Simulation summary

tetragonal ordered GaSb$_{0.5}$P$_{0.5}$ (space group I$\bar{4}$2d); r²SCAN; κ$_{L}$ along the highest-κ direction at room temperature (r2SCAN, BTE) 28.56 W/mK
rhombohedral SiB$_{4}$CP$_{4}$ (space group R3m), temperature: 300; r²SCAN; κ$_{L}$ along the highest-κ direction at room temperature (r2SCAN, BTE) 373.77 W/mK; directionally averaged lattice thermal conductivity κ$_{l}$ at room temperature for a monoisotopic composition (Peierls–Boltzmann equation, r2SCAN) 360.87 W/mK; r2SCAN BTE 4ph share of heat-carrying phonon scattering at room temperature 1.9 %; cutoff MFP giving half of the total lattice thermal conductivity at room temperature by the BTE with the r2SCAN meta-GGA 424.0 nm; a-axis lattice thermal conductivity at room temperature (r2SCAN, phonon BTE) 373.77 W/mK; κ$_{L}$ along b at room temperature (r2SCAN, phonon BTE) 373.77 W/mK
Zr2N2Se (space group P63/mmc); r²SCAN; κ$_{L}$ along the highest-κ direction at room temperature (r2SCAN, BTE) 21.40 W/mK
orthorhombic Al$_{4}$CO$_{4}$ (space group Cmc2$_{1}$); r²SCAN; κ$_{L}$ along the highest-κ direction at room temperature (r2SCAN, BTE) 59.76 W/mK
BaTe3O7 (space group P21/c); r²SCAN; κ$_{L}$ along the highest-κ direction at room temperature (r2SCAN, BTE) 1.26 W/mK
orthorhombic GaIrSe$_{3}$ (space group Pnma), temperature: 300; r2SCAN+rVV10; κ$_{L}$ along the highest-κ direction at room temperature (r2SCAN, BTE) 30.04 W/mK; directionally averaged lattice thermal conductivity κ$_{l}$ at room temperature for a monoisotopic composition (Peierls–Boltzmann equation, r2SCAN) 14.24 W/mK; r2SCAN BTE 4ph share of heat-carrying phonon scattering at room temperature 5.4 %; cutoff MFP giving half of the total lattice thermal conductivity at room temperature by the BTE with the r2SCAN meta-GGA 92.7 nm; a-axis lattice thermal conductivity at room temperature (r2SCAN, phonon BTE) 5.54 W/mK; κ$_{L}$ along b at room temperature (r2SCAN, phonon BTE) 30.04 W/mK
rock salt SrSe, temperature: 300; r2SCAN+rVV10; κ$_{L}$ along the highest-κ direction at room temperature (r2SCAN, BTE) 17.72 W/mK; directionally averaged lattice thermal conductivity κ$_{l}$ at room temperature for a monoisotopic composition (Peierls–Boltzmann equation, r2SCAN) 19.08 W/mK; r2SCAN BTE 4ph share of heat-carrying phonon scattering at room temperature 19.7 %; cutoff MFP giving half of the total lattice thermal conductivity at room temperature by the BTE with the r2SCAN meta-GGA 45.8 nm; a-axis lattice thermal conductivity at room temperature (r2SCAN, phonon BTE) 17.72 W/mK; κ$_{L}$ along b at room temperature (r2SCAN, phonon BTE) 17.72 W/mK
rhombohedral Ga$_{7}$Te$_{10}$ (space group R32), temperature: 300; r2SCAN+rVV10; κ$_{L}$ along the highest-κ direction at room temperature (r2SCAN, BTE) 1.57 W/mK; directionally averaged lattice thermal conductivity κ$_{l}$ at room temperature for a monoisotopic composition (Peierls–Boltzmann equation, r2SCAN) 1.24 W/mK; r2SCAN BTE 4ph share of heat-carrying phonon scattering at room temperature 17.3 %; cutoff MFP giving half of the total lattice thermal conductivity at room temperature by the BTE with the r2SCAN meta-GGA 91.7 nm; a-axis lattice thermal conductivity at room temperature (r2SCAN, phonon BTE) 1.06 W/mK; κ$_{L}$ along b at room temperature (r2SCAN, phonon BTE) 1.06 W/mK